DFT results

DFT (r2SCAN) gives F8KLi2Pb (space group P-1, #2) a net magnetization of 0.08 Bohr magnetons per atom.

hybrid DFT (HSE06) gives MnNi4Pt (space group Cmmm, #65) a V/N of 12.6 Å3/atom.

DFT (r2SCAN) predicts that Hf3TiZn4 (space group P4/mmm, #123) has a principal EFG component Vzz at the Ti site of -0.53 ×10²¹ V/m², an asymmetry parameter of the electric field gradient at Ti of 0.78, a Ti quadrupolar coupling constant CQ (absolute value) of 3.17 MHz and a highest Ti NQR frequency of 0.635 MHz.

DFT (r2SCAN) gives Al2Ba3Ge2 (space group C2/m, #12) an Im ε_inter at ħω = 0.5 eV of 17, an Im ε_inter at ħω = 0.75 eV of 19, an Im ε_inter at ħω = 1 eV of 13, an Im ε_inter at ħω = 1.25 eV of 12, an Im ε_inter at ħω = 1.5 eV of 12 and an Im ε_inter at ħω = 2 eV of 12.

DFT (r2SCAN) gives a (10-10) surface slab of AsHf6Sb2 (about 13 Å thick (on the ordered crystal's own axes), with Nb for the outermost Hf) a density of states within about 0.2 eV of the Fermi energy of 0.653 states/eV per atom.

r²SCAN+rVV10 gives GaGeRbSe3 (space group Cmcm, #63) a formation energy of -0.77 eV atom⁻¹.

DFT (r2SCAN) predicts that C3Co3Sc2V4 (space group C2/c, #15) has a n(C 2p) per atom summed over filled states of 3.3 and a DOS-weighted average of E − EF over occupied C 2p states of -3.99 eV.

r²SCAN+D3(BJ) predicts that SSe8TeZr5 (space group P3m1, #156) has a V/N of 25.7 Å3/atom.

r²SCAN+rVV10 gives LaBi3O4Br4 (space group Amm2) a hole DOS effective mass of 2.9 m₀, an effective valence band density of states (300 K) of 1.2e+20 cm⁻³ and an energy separation ΔE to the next valence band of 0.06 eV.

r²SCAN with HSE06 band edges gives Cl on O's site in Ba2Bi2O7 (space group Imma) (site 4e at 0 0.25 0.85) (remark: further charges may be stable) a charge-state transition level (+1/0) referenced to the VBM of 1.42 eV and a charge-state transition level (+1/0) under the CBM of 0.01 eV.

r²SCAN+U shifted to the HSE06 gap gives Ruddlesden–Popper Ca3Mn2O7 (space group Cmc21, #36) a computed absorption onset relative to the band gap of 0.14 eV, a threshold energy for direct absorption of 10 per micrometer of 3.05 eV, a linear absorption coefficient (direct transitions, 589 nm) of 0.00 per μm and an ideal solar cell efficiency η (thickness L = 0.5 μm, direct absorption) of 6.8 %.

DFT (r2SCAN) gives a substitutionally disordered alloy of InGaN (50% In) (space group P63mc, #186) an E_mix of 45.7 meV atom⁻¹, a solid-solution interaction parameter W of 0.365 eV per shared site, a crystal density of 6.61 g/cm3 and a deviation from Vegard's law, (V − V_Vegard)/V_Vegard of -0.2 %.

r²SCAN + SOC predicts that LiTi3Se6 (space group P-3m1) has a MAE per unit volume of -0.060 MJ/m³ and a magnetocrystalline anisotropy energy of -0.038 meV per magnetic atom.

Boltzmann equation in r²SCAN+U gives FeMnO2 (space group P-4m2, #115) (temperature: 300) (remark: without scattering by spins) a directionally averaged κL at 300 K (BTE, r2SCAN+U) of 9.07 W m-1 K-1, a κ_lat along the lowest-conductivity axis (T = 300 K, BTE, r²SCAN+U) of 7.90 W m-1 K-1 and a lattice thermal conductivity anisotropy κ_max/κ_min at 300 K (r2SCAN+U, BTE) of 1.22.

DFT (r2SCAN) gives the (10-11) Nb3RuS6 surface (space group P6322, #182) (terminated by S over S, Nb, S, S, Nb, S, S, Nb, S and Ru and, on the other side, terminated by Nb over S, S, Nb, S and Ru) an average surface formation energy of 1.51 J/m^2 and a tensile surface stress averaged over both faces and all in-plane directions of 0.9 N/m.

DFT (r2SCAN) predicts that Au2Ba2In3 (space group C2/m, #12) has an average Bader charge of Ba of 1.20 e, an average Bader charge of Au of -1.13 e and an average Bader charge of In of -0.05 e.

PET-OMat-S (machine-learned potential) predicts that Ba2P (space group Fm-3m, #225) has a longitudinal wave speed cL in a polycrystal of 3.263 km s⁻¹, a S-wave velocity of the polycrystalline material of 1.768 km s⁻¹ and a ΘD (elastic) of 173.9 K.

r²SCAN+rVV10 gives AuZn (110) on top of Zn2PN3 (100) a shortest interatomic distance across the interface of 2.01 angstrom and a potential step due to the interface dipole of 0.78 eV.

r²SCAN with HSE06 band edges predicts that phosphorus incorporated on the silicon sublattice (P_Si) in Cu2MgSe3SiTe (space group Cm, #8) has an unpaired electron number in the q = +1 state of 0.00, an unpaired electron number in the q = 0 state of 1 and an unpaired electron number in the q = -1 state of 0.00.

r²SCAN+U gives AgF5Pu (space group C2/c, #15) a principal EFG component Vzz at the Ag site of 9.73 ×10²¹ V/m² and an asymmetry parameter of the electric field gradient at Ag of 0.65.

DFT (r2SCAN) predicts that Ba4Mg5Sr (space group P4/mmm, #123) has a Ba 5d PDOS at EF (states/eV/Ba atom) of 1.04 and a Sr 4d PDOS at EF (states/eV/Sr atom) of 0.96.

r²SCAN with HSE06 band edges gives beryllium incorporated on the boron sublattice (Be_B) in BGeLiO4 (space group I-4, #82) (remark: further charges may be stable) an unpaired electron number in the q = 0 state of 1 and an unpaired electron number in the q = -1 state of 0.00.

DFT (r2SCAN) predicts that Na2ZnGeO4 (space group Pc) has an E_hull of 0.0 meV atom⁻¹, a cohesive energy per atom of 4.25 eV atom⁻¹ and a crystal density of 3.89 g/cm3.

DFT (r2SCAN) gives BaO6RuSb (space group P312, #149) (remark: without LO-TO splitting) a maximum zone-center phonon frequency (no LO-TO splitting) of 671 1/cm.